First-principles data

Fe$_{3}$Pt$_{3}$Cu$_{2}$ (space group Immm)
functional: r²SCAN
plasma frequency: 5.30 eV
rms Fermi velocity: 5.80 ×10⁵ m/s
resistivity times mean free path: 11.7 ×10⁻¹⁶ Ω m²
lowest plasma frequency: 4.88 eV
highest plasma frequency: 5.75 eV
resistivity times mean free path along best axis: 9.96 ×10⁻¹⁶ Ω m²

Rh$_{3}$In$_{2}$Se$_{2}$ (space group R-3m)
functional: r²SCAN
plasma frequency: 3.00 eV
rms Fermi velocity: 3.68 ×10⁵ m/s
resistivity times mean free path: 20.9 ×10⁻¹⁶ Ω m²
lowest plasma frequency: 2.85 eV
highest plasma frequency: 3.28 eV
resistivity times mean free path along best axis: 17.4 ×10⁻¹⁶ Ω m²

Mn$_{3}$Si (space group Pmm2)
functional: r²SCAN
plasma frequency: 2.52 eV
rms Fermi velocity: 2.22 ×10⁵ m/s
resistivity times mean free path: 18.4 ×10⁻¹⁶ Ω m²
lowest plasma frequency: 2.01 eV
highest plasma frequency: 3.09 eV
resistivity times mean free path along best axis: 13.6 ×10⁻¹⁶ Ω m²

Ca3MgPd4 (space group P4/mmm)
functional: r²SCAN
plasma frequency: 4.99 eV
rms Fermi velocity: 7.43 ×10⁵ m/s
resistivity times mean free path: 15.8 ×10⁻¹⁶ Ω m²
lowest plasma frequency: 4.80 eV
highest plasma frequency: 5.08 eV
resistivity times mean free path along best axis: 14.5 ×10⁻¹⁶ Ω m²

Hf$_{6}$PtAl$_{2}$ (space group P-62m)
functional: r²SCAN
plasma frequency: 3.82 eV
rms Fermi velocity: 4.07 ×10⁵ m/s
resistivity times mean free path: 14.7 ×10⁻¹⁶ Ω m²
lowest plasma frequency: 1.79 eV
highest plasma frequency: 6.12 eV
resistivity times mean free path along best axis: 6.13 ×10⁻¹⁶ Ω m²

Ti4InN (space group Cmcm)
functional: r²SCAN
plasma frequency: 2.38 eV
rms Fermi velocity: 2.38 ×10⁵ m/s
resistivity times mean free path: 22.1 ×10⁻¹⁶ Ω m²
lowest plasma frequency: 1.73 eV
highest plasma frequency: 3.05 eV
resistivity times mean free path along best axis: 14.3 ×10⁻¹⁶ Ω m²

TiTa2Be9 (space group R-3m)
functional: r²SCAN
plasma frequency: 2.98 eV
rms Fermi velocity: 3.27 ×10⁵ m/s
resistivity times mean free path: 20.1 ×10⁻¹⁶ Ω m²
lowest plasma frequency: 2.65 eV
highest plasma frequency: 3.13 eV
resistivity times mean free path along best axis: 18.3 ×10⁻¹⁶ Ω m²

CuGa$_{5}$O$_{8}$ (space group F-43m)
functional: r²SCAN
plasma frequency: 1.29 eV
rms Fermi velocity: 1.70 ×10⁵ m/s
resistivity times mean free path: 118 ×10⁻¹⁶ Ω m²

NiPd4Cu4 (space group I4/mmm)
functional: r²SCAN
plasma frequency: 4.49 eV
rms Fermi velocity: 4.87 ×10⁵ m/s
resistivity times mean free path: 13.8 ×10⁻¹⁶ Ω m²
lowest plasma frequency: 4.41 eV
highest plasma frequency: 4.62 eV
resistivity times mean free path along best axis: 12.3 ×10⁻¹⁶ Ω m²

WRh$_{5}$ (space group Cmmm)
functional: r²SCAN
plasma frequency: 5.35 eV
rms Fermi velocity: 4.66 ×10⁵ m/s
resistivity times mean free path: 8.72 ×10⁻¹⁶ Ω m²
lowest plasma frequency: 4.57 eV
highest plasma frequency: 5.98 eV
resistivity times mean free path along best axis: 7.00 ×10⁻¹⁶ Ω m²

Rb$_{3}$Mn$_{4}$F$_{12}$ (space group Im-3m)
functional: r2SCAN+U
plasma frequency: 1.80 eV
rms Fermi velocity: 3.44 ×10⁵ m/s
resistivity times mean free path: 52.9 ×10⁻¹⁶ Ω m²
spin polarisation of current: 100 %

BaNi$_{2}$Al$_{3}$ (space group Cmcm)
functional: r²SCAN
plasma frequency: 2.75 eV
rms Fermi velocity: 3.39 ×10⁵ m/s
resistivity times mean free path: 24.1 ×10⁻¹⁶ Ω m²
lowest plasma frequency: 2.57 eV
highest plasma frequency: 2.97 eV
resistivity times mean free path along best axis: 19.1 ×10⁻¹⁶ Ω m²

CoRhIr2 (space group Cm)
functional: r²SCAN
plasma frequency: 4.93 eV
rms Fermi velocity: 3.75 ×10⁵ m/s
resistivity times mean free path: 8.45 ×10⁻¹⁶ Ω m²
lowest plasma frequency: 3.25 eV
highest plasma frequency: 6.63 eV
resistivity times mean free path along best axis: 4.93 ×10⁻¹⁶ Ω m²

NiV2Te6 (space group C2/m)
functional: r2SCAN+rVV10
plasma frequency: 1.81 eV
rms Fermi velocity: 3.11 ×10⁵ m/s
resistivity times mean free path: 50.7 ×10⁻¹⁶ Ω m²
lowest plasma frequency: 0.77 eV
highest plasma frequency: 2.84 eV
resistivity times mean free path along best axis: 22.2 ×10⁻¹⁶ Ω m²

tetragonal spinel CuRh$_{2}$O$_{4}$
functional: r²SCAN
plasma frequency: 1.16 eV
rms Fermi velocity: 1.35 ×10⁵ m/s
resistivity times mean free path: 54.7 ×10⁻¹⁶ Ω m²
lowest plasma frequency: 0.94 eV
highest plasma frequency: 1.50 eV
resistivity times mean free path along best axis: 36.2 ×10⁻¹⁶ Ω m²

LaAu$_{3}$Sn$_{2}$ (space group Immm)
functional: r²SCAN
plasma frequency: 3.57 eV
rms Fermi velocity: 5.98 ×10⁵ m/s
resistivity times mean free path: 24.7 ×10⁻¹⁶ Ω m²
lowest plasma frequency: 2.74 eV
highest plasma frequency: 4.48 eV
resistivity times mean free path along best axis: 16.0 ×10⁻¹⁶ Ω m²